Calculated properties

Calculations on TiMnRh2 (#123) (on the lattice of TiMnCo2) with DFT (PBEsol) yield a local orbital moment on the most magnetic species of 0.019 μB.